| compound | method | remark | result |
|---|---|---|---|
| amorphous (SnO₂)₀.₇₀₈(Ga₂O₃)₀.₁₂₄(ZnO)₀.₁₆₉ | r²SCAN with HSE06's shift | a learned potential made the glass | calculated Tauc gap 2.337 eV; refractive index at 633 nm 2.054 |
| amorphous Ge₈Sb₂₂Te₇₀ (at.%) | r²SCAN with HSE06's shift | a learned potential made the glass; this method failed a lab check: Tauc gap, between like materials | calculated Tauc gap 0.401 eV |
| amorphous (HfO₂)₀.₆₆₃(ZrO₂)₀.₂₈₄(Y₂O₃)₀.₀₅₃ | r²SCAN with HSE06's shift | a learned potential made the glass | calculated Tauc gap 5.32 eV; refractive index at 633 nm 2.104 |
| amorphous Zr₀.₅₃La₀.₄₇O₁.₀₇N₀.₄₆ | r²SCAN with HSE06's shift | a learned potential made the glass | calculated Tauc gap 3.332 eV; refractive index at 633 nm 2.332 |
| amorphous Ge₂₀Sb₂₂Se₄₃S₁₅ (at.%) | r²SCAN with HSE06's shift | a learned potential made the glass; this method failed a lab check: Tauc gap, between like materials | calculated Tauc gap 1.392 eV |
| amorphous Si19In14As7Se60 | r²SCAN with HSE06's shift | a learned potential made the glass; this method failed a lab check: Tauc gap, between like materials | calculated Tauc gap 1.851 eV |
| amorphous (Ta₂O₅)₀.₈₁(Bi₂O₃)₀.₁₉ | r²SCAN with HSE06's shift | a learned potential made the glass | calculated Tauc gap 4.402 eV; refractive index at 633 nm 2.143 |
| amorphous B₀.₅₄Mg₀.₄₆O₀.₉₁N₀.₂₄ | r²SCAN with HSE06's shift | a learned potential made the glass | calculated Tauc gap 5.672 eV; refractive index at 633 nm 1.666 |
| amorphous Al53Si34Y13 oxide | r²SCAN with HSE06's shift | a learned potential made the glass | calculated Tauc gap 6.388 eV; refractive index at 633 nm 1.640 |
| amorphous (Ta₂O₅)₀.₇₈(Bi₂O₃)₀.₂₂ | r²SCAN with HSE06's shift | a learned potential made the glass | calculated Tauc gap 4.339 eV; refractive index at 633 nm 2.168 |
| amorphous (Al₂O₃)₀.₄₄₉(B₂O₃)₀.₂₄₆(SiO₂)₀.₃₀₅ | r²SCAN with HSE06's shift | a learned potential made the glass | calculated Tauc gap 6.490 eV; refractive index at 633 nm 1.574 |